| crystal | space group | functional | result |
|---|---|---|---|
| TiTaMnFe | P4mm | r²SCAN | interband ε2 averaged over 800–2500 nm 24 |
| monoclinic CeAc(BO₃)₂ | C2/c | r2SCAN+U | 5d orbital population per Ce atom (occupied states) 1.1; VBM-referenced center of mass of the occupied Ce 5d partial DOS -5.60 eV; 4f orbital population per Ce atom (occupied states) 1.2; VBM-referenced center of mass of the occupied Ce 4f partial DOS -0.35 eV; 6d orbital population per Ac atom (occupied states) 1.0; VBM-referenced center of mass of the occupied Ac 6d partial DOS -5.28 eV |